Simulation summary

| crystal | symmetry | theory | unit-cell volume (Z = 4) [Å³] | volume per atom [Å³] |
|---|---|---|---|---|
| cubic VWSi | F-43m | r2SCAN | 204.1 | 17.00 |